{"formula": "Al₂MgSiN₄", "sg": "I-42m, tetragonal", "case": "B substitutional on Si", "xc": "r2SCAN with HSE06 band edges", "remark": "further charges may be stable", "emission width at 300 K (electron capture at charge 0) [eV]": 0.67}
{"formula": "Sr3Ag4Ge4", "sg": "Immm", "xc": "DFT-r2SCAN", "mean Bader basin volume (Sr) [Å³]": 19.8, "mean Bader basin volume (Ag) [Å³]": 24.5, "mean Bader basin volume (Ge) [Å³]": 26.2}